DFT results

formula	symmetry	method	result
C12H13IN2O4	P21	r2SCAN+rVV10	cell volume (Z = 2) 650.9 Å³
Nb2Mo2CP3	P3m1	vdW-DF	volume of the unit cell (8 atoms) 117.2 Å³; volume per atom 14.65 Å³